crystal  symmetry  functional  D(E$_F$) [per eV per atom]
Sr$_2$Mg$_6$Si$_3$  P$\bar{6}$2m  DFT-r2SCAN  0.31
YCoZn$_4$  F$\bar{4}$3m  DFT-r2SCAN  0.085
Zr$_2$ZnAs  Amm2  DFT-r2SCAN  0.55
BaCa$_2$Al$_2$Ge$_2$  Immm  DFT-r2SCAN  0.28
MgIrSb  F$\bar{4}$3m  DFT-r2SCAN  0.57
ZrRu$_5$Ga$_4$  P4/mmm  DFT-r2SCAN  0.64
MgCuIn2  Cmcm  DFT-r2SCAN  0.24
YAu3In  Pmmn  DFT-r2SCAN  0.36
Y$_6$PtSe$_3$S$_2$  C2/m  DFT-r2SCAN  0.45
Co2Pt3  I4/mmm  DFT-r2SCAN  0.68
TiRh$_5$  Cmmm  DFT-r2SCAN  1.05
TlMn2Se4  P2/m  r²SCAN+rVV10  0.39
NdPdScTe$_3$  P2$_1$/m  r²SCAN+rVV10  0.063
TiRh$_4$Zn$_2$Si  P4/mmm  DFT-r2SCAN  0.23
HoMoC$_2$  Pnma  DFT-r2SCAN  0.34
Y4CTeSe2  P2/m  DFT-r2SCAN  0.33
Na3Cd3RuO8  R-3m  DFT-r2SCAN  0.27
Mg3Pt2Sn  Pmc21  DFT-r2SCAN  0.36
TiNi$_2$In$_5$  I4/mmm  DFT-r2SCAN  0.35
Co$_{10}$SnB$_3$  Fm$\bar{3}$m  DFT-r2SCAN  0.95
LaYMgZn  F-43m  DFT-r2SCAN  1.10
Ca$_3$AgZn$_8$  R3m  DFT-r2SCAN  0.37
NbPd$_4$Ge  C2/c  DFT-r2SCAN  0.55
MgNi$_2$Zn$_2$  P4/mbm  DFT-r2SCAN  0.33
Fe$_3$Ti(PO$_4$)$_6$  R3  r²SCAN+U  0.25
ScCo$_2$As$_2$  P4/nmm  DFT-r2SCAN  0.49
Y5SbSe5  C2/m  r²SCAN+rVV10  0.30
MgMnB4  Cmmm  DFT-r2SCAN  0.088
Y$_2$Zr$_4$Zn$_3$N$_3$  C2/c  DFT-r2SCAN  0.37
ZrTiCuZn  Pma2  DFT-r2SCAN  0.62
Ni$_6$CuZn$_5$  Immm  DFT-r2SCAN  0.28
Hf$_2$TaPd  P4/mmm  DFT-r2SCAN  0.67